silver gallium disulfide in Pna2₁ by r²SCAN -> stiffness coefficient c11 90.3 GPa, stiffness coefficient c12 54.4 GPa, stiffness coefficient c13 48.0 GPa, stiffness coefficient c22 96.2 GPa, stiffness coefficient c23 50.6 GPa, stiffness coefficient c33 117 GPa
AgFe(CO3)2 in R-3 by r2SCAN+U -> stiffness coefficient c15 -0.9 GPa
Sn₂NiLa in Cmcm by r²SCAN -> stiffness coefficient c44 48.0 GPa, stiffness coefficient c55 44.7 GPa, stiffness coefficient c66 34.6 GPa
MnTi₄N₂ in Cmcm by r²SCAN -> stiffness coefficient c44 122 GPa, stiffness coefficient c55 144 GPa, stiffness coefficient c66 148 GPa
SnCuPtRh in F-43m by r²SCAN (remark: elastically unstable) -> stiffness coefficient c11 85.6 GPa, stiffness coefficient c12 251 GPa, stiffness coefficient c44 89.9 GPa
NiCa₂SbO₆ in P-1 by r2SCAN+U -> stiffness coefficient c11 247 GPa, stiffness coefficient c12 99.8 GPa, stiffness coefficient c22 244 GPa, stiffness coefficient c23 95.8 GPa, stiffness coefficient c33 286 GPa
Al₃RhRu₂ in Cmmm by r²SCAN -> stiffness coefficient c11 381 GPa, stiffness coefficient c12 131 GPa, stiffness coefficient c13 146 GPa, stiffness coefficient c22 383 GPa, stiffness coefficient c23 144 GPa, stiffness coefficient c33 367 GPa
HfTiIr2Sb2 in Pm by r²SCAN -> stiffness coefficient c11 272 GPa, stiffness coefficient c12 112 GPa, stiffness coefficient c13 124 GPa, stiffness coefficient c22 272 GPa, stiffness coefficient c23 124 GPa, stiffness coefficient c33 261 GPa